Computed values

[DFT (r2SCAN)] NaLaScSbO6 [Pc]: mean Bader basin volume V_Bader of Na = 8.4 Å³, mean Bader basin volume V_Bader of La = 17.8 Å³, mean Bader basin volume V_Bader of Sc = 8.2 Å³, mean Bader basin volume V_Bader of Sb = 8.7 Å³, mean Bader basin volume V_Bader of O = 13.8 Å³
[Boltzmann equation in r2SCAN, with Ta's mass set to 27] AlTaO4 [Pbcn], temperature: 300, mass of: Ta, mass: 27.0: average lattice thermal conductivity at 300 K (BTE, r2SCAN) with the atomic mass of one element changed = 16.24 W m-1 K-1, largest principal value of the r2SCAN BTE lattice thermal conductivity tensor at 300 K with the mass of one element artificially altered = 19.28 W m-1 K-1, lattice thermal conductivity along the least conductive direction at 300 K (BTE, r2SCAN, one element's atomic mass modified) = 12.77 W m-1 K-1, ratio of κph along the most conductive direction to that along the least conductive at 300 K with one element assigned a different mass (Boltzmann transport, r²SCAN meta-GGA) = 1.51, r2SCAN BTE isotope-pure κph at T = 300 K, averaged over directions, with one element assigned a different mass = 16.33 W m-1 K-1, mean fractional linewidth ⟨Γ/ω⟩ at T = 300 K from the phonon BTE (r2SCAN, one element assigned a different mass) = 1.01 %
[DFT (r2SCAN)] SnNi16Mn15 (110) [Fm-3m]: surface formation energy = 1.88 J m⁻²
[DFT-PBEsol] Ir2RhNb [P4/mmm] (remark: without LO-TO splitting): top zone-centre optical mode = 206 cm^-1
[DFT (r2SCAN)] 3R-CaSi2 [R-3m]: ħω_ph at 50% of cumulative ρ(77 K) = 22 meV
[r2SCAN with HSE06 band edges] pseudocubic Si3P4 [P-43m], B incorporated on the Si sublattice (B_Si), at the defect's most favorable μ limit (remark: further charges may be stable): E_form at the VBM (q = -1) = 2.31 eV
[r2SCAN+rVV10] NbS2 [P1]: total magnetic moment per atom = 0.00 Bohr magnetons per atom
[r2SCAN+rVV10] Ta4BaS8 [P-1]: calculated band gap of the monolayer = 0.00 eV
[r2SCAN+rVV10 shifted to the HSE06 gap] AuOsBr6 [C2/m]: calculated blueshift of the absorption onset from the bandgap = 0.04 eV, threshold energy for direct absorption of 10 per micrometer = 1.36 eV, direct contribution to the absorption coefficient at 589 nm = 16 per μm, ideal solar cell efficiency for a 0.5 μm thick absorber with direct absorption only = 31.9 %
[r2SCAN+rVV10] SrSnOTe [Pnma], at 300 K: heat-carrier mean free path (median) = 12 nm, median group velocity of heat-carrying phonons = 1.8 km s⁻¹, median relaxation time of heat-carrying phonons = 6.7 ps
[r2SCAN + SOC] Ca6Ge2NF [Fm-3m] (remark: The undoped crystal's own electrons and holes change the coefficient by 10 μV/K or more up to 10¹⁸ per cm³ at 600 K and up to 10¹⁹ at 900 K, and the second set's often at heavier doping and lower temperature too. Those values hang on the gap, and on giving electrons and holes the same relaxation time. r2SCAN usually makes a gap too narrow. HSE06 gives these bands a gap of 0.66 eV): σ/τ (undoped, 300 K) = 0.00078 ×10¹⁸ per Ω m s, σ/τ (undoped, 600 K) = 0.10 ×10¹⁸ per Ω m s, σ/τ (undoped, 900 K) = 0.67 ×10¹⁸ per Ω m s
[r2SCAN + SOC] Bi2WO6 [P42/mnm]: a-axis electrical conductivity per relaxation time σ/τ of the undoped material at 900 K = 0.00091 ×10¹⁸ per Ω m s, intrinsic σ/τ along c at 900 K = 0.0014 ×10¹⁸ per Ω m s